Simulation summary

r²SCAN gives monoclinic CFe2Nd2Si2 (space group C2/m) a DOS at EF of 0.29 per eV per atom.

HSE06 predicts that a thin (100)-oriented layer of BiCuO3 (~10 Å thick, indexed on the ordered crystal's axes) has a work function of 5.5 eV.

r²SCAN+rVV10 predicts that Ti5NbIr6 (space group Immm) (on the lattice of Ti5NbCo6) has a computed energy gap of 0.0 eV.

MACE-MPA-0 (machine-learned potential) predicts that monoclinic NaRbSe2Zn (space group C2/c) has a formation energy per atom of -1.0 eV per atom.

r²SCAN+rVV10 predicts that orthorhombic AuPSe (space group Pca21) has a computed energy gap of 0.4 eV.

r²SCAN predicts that triclinic La2(HPO3)3·2H2O (space group P-1) has a 1D u_rms(La) at 298 K of 0.092 angstrom, a 1D u_rms(H) at 298 K of 0.205 angstrom, a 1D u_rms(P) at 298 K of 0.096 angstrom and a 1D u_rms(O) at 298 K of 0.131 angstrom.

r²SCAN shifted to the HSE06 gap predicts that trigonal CaF6GaIn (space group P312) has a refractive index extrapolated to infinite wavelength of 1.57, an electronic contribution to the dielectric constant of 2.46, a refractive index at 589 nm of 1.60, a zero-frequency electronic birefringence Δn(0) of 0.015, a birefringence at 589 nm of 0.017 and an Abbe number of 26.

r²SCAN predicts that tetragonal MoRh3V2 (space group P4/mmm) has an elastic constant C11 of 483 GPa, an elastic constant C12 of 119 GPa, an elastic constant C13 of 191 GPa, an elastic constant C33 of 425 GPa, an elastic constant C44 of 139 GPa and an elastic constant C66 of 55.3 GPa.

r²SCAN gives monoclinic BiTe2Y3 (space group C2/m) a mass per unit volume of 6.73 g/cm^3, a formation energy with respect to competing phases of 14 meV per atom, an E_coh of 4.60 eV per atom and a density of states at the Fermi level of 0.51 per eV per atom.

r²SCAN+rVV10 predicts that orthorhombic SeSnTe (space group Pmn21) has a DOS(EF) (with SOC) of 0.12 per eV per atom.

r²SCAN+U gives Sr2AlWO6 (space group I4/mmm) a Bader volume averaged over Sr sites of 15.2 Å³, a Bader volume averaged over Al sites of 3.2 Å³, a Bader volume averaged over W sites of 9.3 Å³ and a Bader volume averaged over O sites of 12.4 Å³.

r²SCAN gives hexagonal C2GaMn4Zn (space group P-6m2) (remark: metallic, and in good metals electrons carry most of the heat) a B/G ratio of 1.46, a compressional wave velocity of 6.44 km s⁻¹, a S-wave velocity VS of 3.86 km s⁻¹, a mean acoustic wave velocity of 4.27 km s⁻¹, a Debye temperature of 564 K and an amorphous limit of the lattice thermal conductivity of 1.6 W/m-K.

HSE06 with spin–orbit coupling predicts that conduction electrons in orthorhombic C2CaO6Sr (space group Pmc21) has an absolute Seebeck coefficient S(T = 900 K) at doping level N = 1e+18 cm⁻³ of -666 μV K⁻¹, an absolute Seebeck coefficient S(T = 900 K) at doping level N = 1e+19 cm⁻³ of -468 μV K⁻¹, an absolute Seebeck coefficient S(T = 900 K) at doping level N = 1e+20 cm⁻³ of -276 μV K⁻¹ and an absolute Seebeck coefficient S(T = 900 K) at doping level N = 1e+21 cm⁻³ of -119 μV K⁻¹.

r²SCAN+rVV10 predicts that tetragonal As4CdMgSi2(100) surface (space group I-4) has a surface energy σ of 1.1 J/m2.

r²SCAN predicts that the (10-11) surface of Ag6CoF12 (space group R-3) (ending in 2 F over Ag) has a work function of 6.3 eV.

r²SCAN with HSE06 band edges gives the In3Mo/a-SiO2 interface (remark: a learned potential made the glass; doubtful) a hole Schottky barrier of 5.054 eV.

r²SCAN predicts that monoclinic AlCuLaNi3 (space group P2/m) has an elastic constant C44 of 56.6 GPa, an elastic constant C55 of 46.5 GPa, an elastic constant C66 of 53.1 GPa, an elastic constant C15 of -10.0 GPa, an elastic constant C25 of 7.0 GPa and an elastic constant C35 of 5.5 GPa.

r²SCAN+rVV10 gives InGaTe5 (space group I-4) a shear elastic modulus of 18 GPa and a modulus of elasticity in tension of 44 GPa.

r²SCAN gives rhombohedral Al7Au3Dy(01-12) surface (space group R-3c) (terminated by a half-occupied layer of Al, with Au, Al and Dy beneath) a work function of 4.4 eV.

r²SCAN predicts that monoclinic GaNi2SSe2 (space group Cc) has an average Bader charge of Ni of 0.58 e, an average Bader charge of Ga of 1.10 e, an average Bader charge of Se of -0.70 e and an average Bader charge of S of -0.86 e.

Boltzmann equation in PET-MAD, on a structure that the potential relaxed and DFT didn't predicts that CaTiTaVCo2RuSb4 (space group R3m) (temperature: 300) has a coherence (tunnelling) conductivity normalised to total κL at 300 K (BTE, MLIP force constants) of 2.92 %, a 4ph share of the total scattering rate of heat-carrying phonons at 300 K (phonon BTE with an ML potential) of 6.1 %, a thermal-conductivity-weighted median phonon mean free path at 300 K from the BTE with a machine-learning interatomic potential of 40.0 nm, a BTE-calculated a-axis lattice thermal conductivity κL at T = 300 K using a machine learning potential (MLP) of 6.50 W/m-K, a lattice thermal conductivity κb at 300 K from BTE calculations with an ML potential of 6.50 W/m-K and a κL along c at 300 K (MLIP-BTE) of 2.20 W/m-K.

r²SCAN+rVV10 predicts that monoclinic O7Ru2Zr (space group C2/c) has a formation energy per atom of -1.8 eV per atom.

r²SCAN predicts that monoclinic AmFr5O6 (space group C2/m) has a formation energy per atom of -1.7 eV per atom.

r²SCAN with HSE06 band edges gives the point defect In_Mg in normal spinel magnesium indium sulfide a charge-state transition level (+/−) referenced to the VBM of 2.53 eV and a charge-state transition level (+/−) under the CBM of 0.22 eV.

HSE06 gives K2AgRhCl6 (space group P-3m1) a computed Eg^dir of 2.92 eV and a computed electronic band gap Eg with SOC included of 2.82 eV.

r²SCAN+rVV10 predicts that monoclinic GeHfNa2Te4 (space group P2/m) has a density of states effective mass for electrons of 1.2 m_e, an effective density of states in the conduction band at 300 K of 3.2e+19 per cm³, an E_CB2 − E_CB1 of 1.02 eV, a mh of 0.31 m_e, a valence band DOS mass of 0.44 m_e and a valence-band effective DOS at 300 K of 7.3e+18 per cm³.

r²SCAN gives triclinic O7Sb4 (space group P-1) a formation energy relative to the convex hull of 44 meV per atom, an E_coh of 4.15 eV per atom, a mass per unit volume of 6.08 g/cm^3 and a heat of formation with spin-orbit effects included of -1.398 eV per atom.

r²SCAN+rVV10 with HSE06 band edges predicts that the Sc (0001)/1L-PtTe2 junction (remark: the sheet didn't stay whole; this method failed a lab check: a barrier's change between two contacts, against spectra) has an electron Schottky barrier of 1.02 eV and a hole Schottky barrier of -0.366 eV.

r²SCAN gives rhombohedral B2InMgO6 (space group R-3) a real permittivity ε′ at 633 nm of 2.0 and an imaginary relative permittivity (2nk) at 633 nm of 1.2.

r²SCAN+rVV10 shifted to the HSE06 gap predicts that monoclinic Fr2Mg2S3 (space group C2/m) has a principal refractive index at 589 nm (23° from a) of 2.03, a nb(589 nm) of 2.04 and a refractive index (589 nm, 11° from c) of 2.07.

r²SCAN+rVV10 predicts that monoclinic I8In2Pt (space group C2/m) has an EFG Vzz (In) of 13.1 ×10²¹ V/m², an asymmetry parameter η of the In EFG tensor of 0.54, an unsigned quadrupole coupling constant (QCC) of In of 244 MHz and a highest NQR transition frequency for In of 39.7 MHz.

r²SCAN with spin–orbit coupling predicts that orthorhombic mercuric chromate (HgCrO4) (space group Cmcm) has an intrinsic σ/τ at 900 K of 0.00022 ×10¹⁸ per Ω m s.